Calculated properties

HfSn3S6 (space group R3m, no. 160) by r2SCAN+rVV10, from the optical spectrum => plasma energy of the free electrons 2.98 eV
LiPt2Al4 (space group R-3m), wavelength: 800, thickness: 10 by PBEsol, from the optical spectrum => plasma energy of the free electrons 7.44 eV
Sc4SbS2 (space group Cmcm) by r2SCAN, from the optical spectrum => plasma energy of the free electrons 2.12 eV
Sr3YO4 (space group C2/m) by r2SCAN+rVV10, from the optical spectrum => plasma energy of the free electrons 3.87 eV
Ta2Se (space group P4/nmm) by r2SCAN, from the optical spectrum => plasma energy of the free electrons 2.81 eV
K8NbMo7O24 (space group Pm-3m, no. 221) by r2SCAN, from the optical spectrum => plasma energy of the free electrons 4.61 eV
Sc3NiC4 (space group Immm, no. 71) by r2SCAN, from the optical spectrum => plasma energy of the free electrons 2.65 eV
HfTe2 (space group P-3m1, no. 164) by r2SCAN, from the optical spectrum => plasma energy of the free electrons 1.74 eV